DFT results

Within PET-OMat-S (machine-learned potential), Ti3Ni (Pm-3n) is found to have a unit cell volume (8 atoms) of 120.1 Å³ and a volume per atom of 15.01 Å³. Within DFT (PBEsol), Ti6RhCu (Pmmm) is found to have a unit cell volume (Z = 1) of 122.6 Å³ and a volume per atom of 15.33 Å³. LaPdBi (P63/mmc) was studied in r²SCAN+rVV10, where its unit cell volume (Z = 2) equals 157.7 Å³. Within EAM (force field), Ti3W2Al11 (P4mm) is found to have a unit cell volume of 271.1 Å³ and a number of formula units Z of 1. Within DFT (r2SCAN), Sr2P2O7 (Pnma) is found to have a unit cell volume (Z = 4) of 635.4 Å³. KUS3 (I4/mcm) was studied in DFT (r2SCAN), where its unit cell volume equals 544.4 Å³, its number of formula units Z equals 4 and its volume per atom equals 27.22 Å³. Ta2Mo3 (Fmmm) was studied in hybrid DFT (HSE06), where its unit cell volume equals 327.0 Å³ and its number of formula units Z equals 4. Within DFT (PBEsol), Mg5Zr3 (I4/mmm) is found to have a unit cell volume of 344.5 Å³, a number of formula units Z of 2 and a volume per atom of 21.53 Å³.